AlZn₃Sr₄ (Pmm2) by DFT-r2SCAN => shear modulus of elasticity 12.7 GPa, E-modulus 33.0 GPa, Poisson's ratio σ 0.30, mass per unit volume 3.74 g cm⁻³, bulk modulus B 27.6 GPa, universal anisotropy factor A_U 0.89